According to SevenNet-l3i5+D3(BJ) (machine-learned potential), KRb3Pd2O4 in Cm, monoclinic has a unit cell volume of 356.1 Å³ and a number of formula units Z of 2.
At the PBEsol level, Ti2VC2Si in P-6m2, hexagonal shows a conventional cell volume (12 atoms) of 134.3 Å³ and a volume per atom of 11.19 Å³.
At the r2SCAN+U level, Sr2AlMoO6 in I4/mmm shows a volume of the unit cell of 232.8 Å³ and a number of atoms in the cell of 20.
At the LDA level, Sc4MgCdS8 in F-43m, cubic shows a cell volume V of 1170 Å³, a number of formula units Z of 4 and a volume per atom of 20.89 Å³.
According to r2SCAN+rVV10, Mg3Te2Se in Cc has a unit cell volume of 737.5 Å³, a number of formula units Z of 4 and a volume per atom of 30.73 Å³.
According to PBEsol+D3(BJ), NaAuP2 in Cm, monoclinic has a volume of the unit cell of 166.1 Å³ and a number of atoms in the cell of 8.
At the PBE level, CdCu5 in P6/mmm, hexagonal shows a conventional cell volume (6 atoms) of 86.58 Å³.
According to PET-OMat-S (machine-learned potential), CoPd in Pmmn has a unit cell volume of 53.35 Å³ and a number of atoms in the cell of 4.
At the r²SCAN level, Sc2MgC in P-3m1, trigonal shows a unit cell volume of 153.3 Å³, a number of formula units Z of 2 and a volume per atom of 19.16 Å³.
According to r²SCAN, Cs2HfF6 in P-3m1, trigonal has a unit cell volume of 175.8 Å³ and a number of formula units Z of 1.
According to r2SCAN+rVV10, GaAl3As2PSb in Cm, monoclinic has a unit cell volume of 376.7 Å³, a number of atoms in the cell of 16 and a volume per atom of 23.54 Å³.
According to HSE06+D3(BJ), C8H6O4 in P-1, triclinic has a cell volume V (36 atoms) of 346.9 Å³.